Calculated properties

| compound | space group | system | method | E$_b$^exc of the direct-exciton ground state [eV] | refractive index at λ = 589 nm from the Bethe–Salpeter equation |
|---|---|---|---|---|---|
| SZO | R3c | same cell size and shape as CaZrO$_3$ | HSE06+BSE | 0.495 | 2.164 |